Computed values

At the LDA level, CoMo3 (Immm) (remark: another spin order may be lower) shows a net moment of 1.06 μB/formula unit.
At the r2SCAN level, Zr2Ta2GaB6 (R-3m) shows a total spin moment of 0.00 μB per formula unit.
According to PBEsol, Tl2BaCl4 (I4/mmm) has a net magnetic moment of 0.00 μB per formula unit.
At the rev-vdW-DF2 level, PbSnBr4 (P21) shows a total magnetic moment of 0.00 μB/formula unit.
At the r2SCAN level, MnSe2 (Pnnm) shows a magnetic moment per formula unit of 0.00 μB.
According to vdW-DF2, Heusler NbCo2Al has a total spin moment of 2.0 μB/formula unit.
According to r2SCAN, NbO(AsO4) (P4/n) has a magnetic moment of 0.00 μB/formula unit.
At the PBE level, FeCoB2 (Pmn21) shows a total magnetization of 1.12 μB per formula unit.
At the r2SCAN level, PdZrS2 (P3m1) shows a magnetic moment of 0.00 μB per formula unit.
At the r2SCAN+rVV10 level, AgSnSb2Te5 (P3m1) shows a total spin moment per formula unit of 0.00 μB.
At the r2SCAN level, ScNi2P2 (I4/mmm) shows a total spin moment per formula unit of 0.00 μB.
According to optB86b-vdW+SOC, Ni3Fe (P63/mmc) has a total magnetic moment per formula unit of 4.56 μB.
At the r2SCAN+rVV10 level, SbSeI (Pnma) shows a total magnetization of 0.00 μB per formula unit.
According to BEEF-vdW, LaScNi4 (P6/mmm) has a magnetic moment per formula unit of 0.20 μB.
At the r2SCAN level, Na4Bi2O5 (P-1) shows a magnetic moment of 0.00 μB per formula unit.
According to HSE06, KNa3Sn4O4F12 (Pmc21) has a magnetic moment of 0.00 μB per formula unit.
At the r2SCAN level, ZnMn2SiS5 (Cmm2) shows a total magnetic moment per formula unit of 0.00 μB.
According to LDA+U, MnZnF4 (P21/c) (remark: not the ground state) has a total magnetic moment of 5.00 μB per formula unit.
According to r2SCAN, Rh5Cu3 (R-3m) has a magnetic moment of 0.00 μB per formula unit.
At the r2SCAN level, Ta2ReCoP2 (Pmc21) shows a net moment per formula unit of 0.00 μB.
According to PBE, CeCoGa (P-62m) has a net moment of 0.00 μB/formula unit.
At the PBEsol+SOC level, CrMnPt6 (P4/mmm) (remark: other calculations of this phase find no net moment) shows a total magnetic moment of 6.76 μB per formula unit.
According to LAK, V2CAs MAX phase has a magnetic moment of 0.00 μB/formula unit.
According to r2SCAN, Mn3CoNi2P3 (Amm2) (remark: another spin order may be lower) has a net moment of 9.50 μB/formula unit.
According to r2SCAN, hexagonal Pd2Ge (P-62m) has a magnetic moment of 0.00 μB/formula unit.
According to r2SCAN, SmZn2Ga2 (I4/mmm) (remark: 4f moments left out) has a magnetic moment per formula unit of 0.00 μB.
At the r2SCAN level, NiAu2Ag3Pd6In3 (Cm) (remark: doubtful: the run may have ended in a false, metastable or unconverged electronic or spin state; another spin order may be lower) shows a magnetic moment of 1.08 μB per formula unit.
At the r2SCAN+rVV10 level, CsCuSe (R-3c) shows a net magnetic moment of 0.00 μB/formula unit.
According to r2SCAN, HfTi2MoO8 (Cmmm) (remark: another spin order may be lower) has a total spin moment of 2.00 μB/formula unit.
At the LDA level, Cu2Ni5 (C2/m) (remark: other calculations of this phase find no net moment) shows a magnetic moment of 2.15 μB per formula unit.
At the r2SCAN+rVV10 level, epsilon1-Cu3Ge (Pmmn) shows a total magnetic moment of 0.00 μB/formula unit.
According to r2SCAN, Mg2NiV2O8 (Cmce) (remark: another spin order may be lower) has a magnetic moment of 2.00 μB per formula unit.